[r²SCAN] KNaS [Pnma, #62]: isochoric heat capacity (50 K) = 23.1 J/(mol K), isochoric heat capacity (100 K) = 51.0 J/(mol K), isochoric heat capacity (200 K) = 67.2 J/(mol K), isochoric heat capacity (298 K) = 71.4 J/(mol K), isochoric heat capacity (600 K) = 73.8 J/(mol K), isochoric heat capacity (1000 K) = 74.4 J/(mol K)